{"formula": "Pd-doped Cu", "xc": "DFT (r2SCAN)", "composition dependence of the stacking fault energy ∂γ_SFE/∂c [mJ/m² per at.%]": 0.920, "γ_SF of the pure metal [mJ/m²]": 51.1, "solute relaxation volume [Å3]": 4.03}